Computed values

Compound	Space group	Functional	Result
RuBiSe	P21/c	PET-OMat-S (machine-learned potential)	unit cell volume 259.5 Å³; number of formula units Z 4
Hg2Br3I	Cm	r2SCAN+D3(BJ)	unit cell volume 413.0 Å³; number of atoms in the cell 12
GaAlLi₂S₃Se	P1	r2SCAN meta-GGA	cell volume V 165.5 Å³; number of atoms in the cell 8; volume per atom 20.68 Å³
AlTi₄Si₄Ge₃	C2	DFT (PBEsol)	cell volume V 353.6 Å³; number of atoms in the cell 24; volume per atom 14.73 Å³
Li₃IrN	Pm3̄m	SevenNet-0 (machine-learned potential)	unit cell volume 57.75 Å³; number of formula units Z 1
CaV2O5	Pmmn	r2SCAN meta-GGA	cell volume 199.2 Å³; number of atoms in the cell 16
Cu₂TmGe₂	I4/mmm	r2SCAN meta-GGA	conventional cell volume (10 atoms) 162.9 Å³; volume per atom 16.29 Å³
MnTl₂Ge₂O₆	Fdd2	PBE+U	conventional cell volume 1580 Å³; number of atoms in the cell 88; volume per atom 17.95 Å³
Al₃Ni₃WTi	R3m	DFT (PBEsol)	volume of the unit cell (hexagonal axes, Z = 3) 314.9 Å³; volume per atom 13.12 Å³
Hg₂As₃Br	C2/c	r2SCAN+rVV10	volume of the conventional unit cell (Z = 4) 610.3 Å³
LuInPbCl6	P312	SevenNet-0 (machine-learned potential)	volume of the conventional unit cell (9 atoms) 307.1 Å³; volume per atom 34.13 Å³
AgAlS2	Amm2	r2SCAN meta-GGA	cell volume V (Z = 8) 676.3 Å³